Calculated properties

compound & symmetry & case & theory & remark & result & experimental value \\
\hline
monoclinic Sc$_6$InBAl$_4$N$_{12}$ & Cm, #8 & - & PBEsol & doubtful & electron effective mass m* 0.38 m0 & - \\
monoclinic Cu$_2$P$_4$S$_{11}$ & C2, #5 & - & r2SCAN & - & volume per atom 21 A^3/atom & - \\
tetragonal ordered Co$_3$Ge$_{0.5}$Si$_{0.5}$ & P4/mmm, #123 & - & r2SCAN & - & ΔE$_f$ -0.1 eV/atom & - \\
RaVN2 & Cmce & - & r2SCAN & - & average partial charge on radium by Bader partitioning 1.46 e; average partial charge on vanadium by Bader partitioning 1.72 e; average partial charge on nitrogen by Bader partitioning -1.59 e & - \\
K3Cr(PO4)2 & C2/m & - & r²SCAN+U & - & magnetic ordering temperature in the mean-field approximation 11 K; Θ$_{CW}$ -11 K; magnon bandwidth 1.9 meV; largest spin-wave velocity 1.5 km s⁻¹ & - \\
trigonal Ba$_4$PtTi$_3$O$_{12}$ & P3m1, #156 & - & r2SCAN & - & basal-plane hole effective mass 5.1 m0 & - \\
Mn5Fe3 & Cmmm & - & r2SCAN & - & maximum on-site magnetic moment 3.67 μB; saturation magnetization 1.02 T; spin polarization ratio at the Fermi energy (absolute value) 84 % & - \\
trigonal LiCaYBr$_6$ & P$\bar{3}$1c, #163 & self-localized electron & r²SCAN+rVV10 & - & trapping energy 0.31 eV; depth of the level below the bottom of the conduction band 0.83 eV; strain energy of the distorted lattice 0.52 eV & - \\
orthorhombic Mg$_{10}$Si$_3$O$_{14}$(OH)$_4$ & Pnn2, #34 & - & B3LYP & - & incompressibility 145 GPa & Mg10Si3O14(OH)4 (superhydrous phase B, Pnnm): bulk modulus 132.2 GPa (300 K, Birch-Murnaghan fit, pressure derivative fixed at 5.8, in situ X-ray diffraction) \\
film of cubic SrF$_2$(110) on pyrochlore Ca$_2$Nb$_2$O$_7$(110) & - & - & r²SCAN+rVV10 with HSE06 band edges & - & valence band lineup (SrF$_2$ measured from Ca$_2$Nb$_2$O$_7$) -3.79 eV; conduction band lineup (SrF$_2$ measured from Ca$_2$Nb$_2$O$_7$) 2.36 eV & - \\
orthorhombic YBiRu$_2$O$_7$ & Imma, #74 & - & r2SCAN & - & volume per atom 12 A^3/atom & - \\
Ni5AgSn2 & Amm2 & - & MACE-MPA-0 (machine-learned potential) & - & volume per atom 14 A^3/atom & - \\
NaMn3Cl8 & C2/m & - & r²SCAN+U+rVV10 & - & ΔE$_f$ -1.6 eV/atom & - \\
alpha-Si$_3$N$_4$ & - & Ba substitutional on Si (BaSi), 6c (0.08, 0.51, 0) & HSE06 & - & E$_{ZPL}$ (electron capture, initial charge -1) 3.28 eV; Franck-Condon shift d$_{FC}$ for capture of an electron by a center of charge -1 0.99 eV; ⟨ħω⟩ (e⁻ capture, initial q = -1) 88 meV; lower bound on the Huang–Rhys factor S for electron capture in charge state -1 11.3; classical barrier for electron capture by multiphonon emission at a center of charge -1 1.32 eV; vertical emission energy for radiative electron capture by the -1 state 2.29 eV & - \\
triclinic C$_7$H$_7$N$_3$O$_6$ & P$\bar{1}$, #2 & - & r²SCAN+rVV10 & - & n-type DOS effective mass 6.7 m0; conduction-band effective DOS at 300 K 4.4e+20 cm⁻³; energy separation to the next conduction band 0.04 eV; m$_h$* 4.9 m0; density-of-states mass m$_d$* for holes 8.5 m0; hole effective density of states (Nv) at 300 K 6.2e+20 cm⁻³ & - \\
orthorhombic CaGa$_2$S$_4$ & Fddd, #70 & S interstitial (S$_{i}$) & HSE06 & - & transition level ε(2+/0) measured from the VBM 0.83 eV; transition level ε(2+/0) measured down from the CBM 3.12 eV; transition level ε(0/2−) measured from the VBM 2.41 eV; transition level ε(0/2−) measured down from the CBM 1.54 eV & - \\
tetragonal Ni$_3$Pt & I4/mmm, #139 & - & r2SCAN & - & mean α$_L$ (1000 K) 12.2 10⁻⁶/K; mean α$_L$ (1300 K) 12.4 10⁻⁶/K & - \\
triclinic C$_{18}$H$_{20}$Ag$_2$N$_8$ & P$\bar{1}$, #2 & - & r²SCAN+rVV10 & - & ΔE$_f$ 0.0 eV/atom & - \\
YbFe2P2 & I4/mmm & - & r2SCAN & - & ρλ figure of merit along the worst transport axis 16.6 ×10⁻¹⁶ Ω m² & - \\
tetragonal LuScSe$_4$ & P4mm, #99 & superlattice period 1 + 1 & PET-OMat-S (machine-learned potential) & - & ΔE$_f$ -1.4 eV/atom & - \\
tetragonal TiPd$_{14}$Sn & P4/mmm, #123 & - & r2SCAN & - & reflectivity at 450 nm 64 %; reflectivity at 550 nm 67 %; reflectivity at 633 nm 68 %; reflectivity at 650 nm 69 % & - \\
WMo2Se2S4 & P-6m2 & - & r²SCAN+rVV10 & - & ΔE$_f$ -0.8 eV/atom & - \\
rhombohedral Sr$_2$Mg(BO$_3$)$_2$ & R$\bar{3}$m, #166 & n-type conduction & HSE06 with spin–orbit coupling & - & Seebeck coefficient at 900 K and a carrier concentration of 1e+18 cm⁻³ -554 μV/K; Seebeck coefficient at 900 K and a carrier concentration of 1e+19 cm⁻³ -357 μV/K; Seebeck coefficient at 900 K and a carrier concentration of 1e+20 cm⁻³ -173 μV/K & - \\
Ba2LaSbO6 & Fm-3m & - & HSE06 & - & calculated bandgap 5.9 eV & - \\
rhombohedral BiMg$_2$RhO$_6$ & R3, #146 & - & r2SCAN & - & electron effective mass m* 0.37 m0 & - \\
BaPt2S3 & P41212 & interstitial H & DD-RSH-CAM & further charges may be stable & transition level ε(+/−) measured from the VBM 1.72 eV; transition level ε(+/−) measured down from the CBM 0.77 eV & - \\
KBaBi & P63/mmc & - & r²SCAN shifted to the HSE06 gap with spin–orbit coupling & - & calculated offset of the absorption onset above the band gap 0.61 eV; direct-transition absorption onset at α = 10 × 10⁴ cm⁻¹ 1.49 eV; direct optical absorption coefficient α at λ = 589 nm 26 per μm; ideal solar cell efficiency for a 0.5 μm thick absorber with direct absorption only 1.7 % & - \\
Ga3B19N16 & P-3m1 & (0001) surface & r2SCAN & - & surface energy per unit area 0.1 J/m² & - \\
orthorhombic Ba$_5$P$_4$ & Cmce, #64 & - & HSE06 & - & calculated bandgap 1.5 eV & - \\
tetragonal Ag$_{12}$CuIn$_3$ & P4/mmm, #123 & - & r2SCAN & - & volume per atom 18 A^3/atom & - \\
orthorhombic CuInHfSe$_2$S & Cmcm, #63 & - & r2SCAN & - & average partial charge on copper by Bader partitioning 0.39 e; average partial charge on indium by Bader partitioning 0.74 e; average partial charge on hafnium by Bader partitioning 2.10 e; average partial charge on selenium by Bader partitioning -1.04 e; average partial charge on sulfur by Bader partitioning -1.15 e & - \\
Zn2SiTe4 & I-42m & - & HSEsol & - & magnetic moment per atom 0.0 μB per atom & - \\